When cubic Rh7Ti4Si6 (Im-3m) (temperature: 300) is calculated with PET-MAD, anharmonic (SCPH), on a structure that the potential relaxed and DFT didn't, the lowest static phonon frequency in the supercell at 300 K (SCPH, machine-learned potential) is 49 cm-1, the static ω of the softest cell-doubling phonon (T = 300 K, SCPH, ML potential) is 49 cm-1, the σ^A (300 K, SCPH, MLIP, incl. zero-point motion) is 0.21, the vibrational free energy at 300 K from SCPH with a machine-learned potential is 0.5 meV/atom, the dynamical stabilization temperature (SCPH, machine-learned potential) is 0.0 K and the anharmonicity measure σ^A at 300 K without zero-point motion (SCPH, machine-learned potential) is 0.20.